Simulation summary

We ran PBEsol+DMFT on LaTi2Al4 (I4/mmm) and found that its electronic heat capacity coefficient is 24.423 mJ/(mol K²). When TiAg3 (I4/mmm) is calculated with PBEsol+DMFT, the electronic heat capacity coefficient is 16.904 mJ/(mol K²). When C11b Cr2Al (I4/mmm) is calculated with PBEsol+DMFT, the electronic heat capacity coefficient is 9.855 mJ/(mol K²). When ScZrRuCo (P4mm) is calculated with PBEsol+DMFT, the electronic heat capacity coefficient is 4.480 mJ/(mol K²). We ran PBEsol+DMFT on VS (vanadium monosulfide) (Pnma) and found that its electronic heat capacity coefficient is 7.314 mJ/(mol K²). We ran PBEsol+DMFT on Ni6RhCo (P4/mmm) and found that its electronic heat capacity coefficient is 134.08 mJ/(mol K²). When Gd2CuO4 (gadolinium cuprate) (I4/mmm) is calculated with PBEsol+DMFT, the electronic heat capacity coefficient is 3.402 mJ/(mol K²). We ran PBEsol+DMFT on the (110) facet of WMo2Cr (F-43m) (t_film = 8.7 Å) and found that its electronic heat capacity coefficient is 12.392 mJ/(mol K²). We ran PBEsol+DMFT on Fe5B2Si (I4/mcm) (12 GPa) and found that its electronic heat capacity coefficient is 54.544 mJ/(mol K²). We ran PBEsol+DMFT on the (110) facet of Heusler TbPd2Sn (t_film = 4.7 Å) and found that its electronic heat capacity coefficient is 5.116 mJ/(mol K²). We ran PBEsol+DMFT on Hf2Ni2Zn3 (C2/m) and found that its electronic heat capacity coefficient is 11.186 mJ/(mol K²). We ran PBEsol+DMFT on NaTiS2 (sodium titanium disulfide) (P-3m1) and found that its electronic heat capacity coefficient is 9.008 mJ/(mol K²). We ran PBEsol+DMFT on Pd2AgSn2 (P-3m1) and found that its electronic heat capacity coefficient is 3.570 mJ/(mol K²). When CoPtSi4 (P4/mmm) is calculated with PBEsol+DMFT, the electronic heat capacity coefficient is 3.084 mJ/(mol K²). We ran PBEsol+DMFT on ZrRh5 (P2/m) and found that its electronic heat capacity coefficient is 21.576 mJ/(mol K²). We ran PBEsol+DMFT on LaRu2Zn3 (P6/mmm) and found that its electronic heat capacity coefficient is 10.944 mJ/(mol K²). We ran PBEsol+DMFT on Sc3Pd2Hg (P4/mmm) (on the lattice of Sc3Cu2Hg) and found that its electronic heat capacity coefficient is 11.742 mJ/(mol K²). When Y2Co3Ge (P6_3/mmc) is calculated with PBEsol+DMFT, the electronic heat capacity coefficient is 28.512 mJ/(mol K²). When ScNi2P2 (I4/mmm) is calculated with PBEsol+DMFT, the electronic heat capacity coefficient is 3.595 mJ/(mol K²). We ran PBEsol+DMFT on the (0001) surface of TaCo3 (P63/mmc) (8.2 Å film) and found that its electronic heat capacity coefficient is 31.068 mJ/(mol K²). When Pd2B (I4/mcm) is calculated with PBEsol+DMFT, the electronic heat capacity coefficient is 2.625 mJ/(mol K²). When ScTi5 (P-62m) (on the lattice of ScHf5) is calculated with PBEsol+DMFT, the electronic heat capacity coefficient is 31.590 mJ/(mol K²). When ScNi6P4 (P-6m2) is calculated with PBEsol+DMFT, the electronic heat capacity coefficient is 11.36 mJ/(mol K²). In experiments on unstrained CrB2 (P6/mmm), the Sommerfeld coefficient is 13.59 mJ/(mol K²). When AlB2-type chromium diboride (CrB2) ((11-20) biaxial strain, ε = +1.5%) is calculated with PBEsol+DMFT, the electronic heat capacity coefficient is 20.328 mJ/(mol K²). We ran PBEsol+DMFT on TiCuAl (Imma) and found that its electronic heat capacity coefficient is 16.224 mJ/(mol K²). We ran PBEsol+DMFT on HfCoGe (P4/nmm) and found that its electronic heat capacity coefficient is 8.190 mJ/(mol K²). We ran PBEsol+DMFT on YScRhPt (P4mm) and found that its electronic heat capacity coefficient is 6.596 mJ/(mol K²). When WNi4Al3 (I4/mmm) (uniaxial strain ∥ [001]: -2%) is calculated with PBEsol+DMFT, the electronic heat capacity coefficient is 10.480 mJ/(mol K²). We ran PBEsol+DMFT on CoAgAl2 (P-3m1) and found that its electronic heat capacity coefficient is 13.832 mJ/(mol K²). When cubic perovskite samarium nickelate (SmNiO3) is calculated with PBEsol+DMFT, the electronic heat capacity coefficient is 6.750 mJ/(mol K²). When Ta2NbC2Si (I4mm) is calculated with PBEsol+DMFT, the electronic heat capacity coefficient is 4.032 mJ/(mol K²). We ran PBEsol+DMFT on the (001) facet of Sc2TiMnSi2 (P-4m2) (t_film = 14.1 Å) and found that its electronic heat capacity coefficient is 29.928 mJ/(mol K²).